Calculated properties

CsCl-type CaHg by r²SCAN => unit cell volume 52.94 Å³, number of formula units Z 1, volume per atom 26.47 Å³
Ti3IrN in Imma, No. 74 by GGA-PBEsol => unit cell volume (Z = 4) 265.8 Å³, volume per atom 13.29 Å³
Tl2Pd3PtSe6 in R-3m, No. 166 by r²SCAN => cell volume V (hexagonal axes, 36 atoms) 873.4 Å³, volume per atom 24.26 Å³
InS in P-6m2 by PET-OMAD-S+D3(BJ) (machine-learned potential) => unit cell volume 196.2 Å³, number of formula units Z 4
YPt2Al2 in I4/mmm, No. 139 by r²SCAN => conventional cell volume (10 atoms) 184.5 Å³
Ta2W5 in R-3m by optB88-vdW => unit cell volume (hexagonal axes, Z = 3) 348.2 Å³
NiRhSi4 in P4/mmm, No. 123 by PET-OMAD-S (machine-learned potential) => unit-cell volume (Z = 1) 83.50 Å³, volume per atom 13.92 Å³
Ta2Nb2C3As2 in P63/mmc by r²SCAN => volume of the unit cell (Z = 2) 245.3 Å³
RbK5P2 in P3m1, No. 156 by GGA-PBEsol => unit cell volume (8 atoms) 279.8 Å³, volume per atom 34.98 Å³
Na3ScAs2 in Cmmm, No. 65 by GGA-PBEsol => volume of the conventional unit cell 350.1 Å³, number of formula units Z 2
Nb2W2RuC5 in P3m1, No. 156 by r²SCAN => cell volume (Z = 1) 107.3 Å³
Pb2ZrSnO6 in I4mm, No. 107 by vdW-DF-cx => unit cell volume (20 atoms) 286.0 Å³
Na4Fe7O12 in C2, No. 5 by r²SCAN+U => unit-cell volume 495.4 Å³, number of atoms in the cell 46, volume per atom 10.77 Å³
ZnHg2SSe2 in P3m1, No. 156 by r²SCAN => cell volume (6 atoms) 127.3 Å³
SrGaGeH in P3m1, No. 156 by GGA-PBE => conventional cell volume (Z = 1) 78.56 Å³
Ga3AlBSb5 in Imm2, No. 44 by r²SCAN => volume of the conventional unit cell 533.4 Å³, number of atoms in the cell 20, volume per atom 26.67 Å³
rock-salt LiBr in Fm-3m, No. 225 by GGA-PBEsol => unit-cell volume 158.4 Å³, number of atoms in the cell 8, volume per atom 19.80 Å³
4H-Ag by rev-vdW-DF2 => unit cell volume (4 atoms) 70.12 Å³
LaPd2VO6 in P-1, No. 2 by r²SCAN => conventional cell volume 1146 Å³, number of atoms in the cell 80
TlBaPbBiAsF5 in P3m1 by rev-vdW-DF2 => unit cell volume 228.0 Å³, number of formula units Z 1
hexagonal Gd2O3 in P-3m1 by PET-OMat-S (machine-learned potential) => unit cell volume (5 atoms) 72.34 Å³, volume per atom 14.47 Å³
inverse Heusler Co2NiAl by r²SCAN => unit cell volume (16 atoms) 180.5 Å³, volume per atom 11.28 Å³
cotunnite-type PbF2 by GGA-PBEsol => cell volume (12 atoms) 189.8 Å³
HoIrCu in Imma, No. 74 by r²SCAN => volume of the unit cell 200.2 Å³, number of formula units Z 4
zincblende MgS by PET-OMat-S (machine-learned potential) => cell volume V (8 atoms) 184.8 Å³
TaZr2W4Al in P4/mmm, No. 123 by GGA-PBE => volume of the conventional unit cell 141.1 Å³, number of atoms in the cell 8, volume per atom 17.64 Å³
HI in Pnma by BEEF-vdW => cell volume V (8 atoms) 294.8 Å³, volume per atom 36.85 Å³
Li2AgBiSe3 in Cc, No. 9 by r²SCAN+rVV10 => unit cell volume 646.5 Å³, number of atoms in the cell 28
Cu3Au5 in P4/mmm by r²SCAN => volume of the conventional unit cell (Z = 1) 122.5 Å³, volume per atom 15.31 Å³
L10 NiCu by r²SCAN => conventional cell volume 21.79 Å³, number of atoms in the cell 2
inverse Heusler Fe2CoGa by optB86b-vdW => unit-cell volume (Z = 4) 183.2 Å³
Fe3PtNi8 in Pmmm, No. 47 by EAM (force field) => volume of the unit cell 134.8 Å³, number of formula units Z 1, volume per atom 11.23 Å³